crystal & symmetry & system & method & result \\
\hline
hexagonal GaFe$_9$Lu$_2$ & P$\bar{6}$m2 & (20$\bar{2}$1) surface & DFT (r2SCAN) & E$_{surf}$ 2.0 J/m^2 \\
Sr3Ir & Cmcm & - & r2SCAN+rVV10 & centre-to-centre layer separation in the crystal 6.85 Å; closest atomic contact between neighboring layers 4.32 Å \\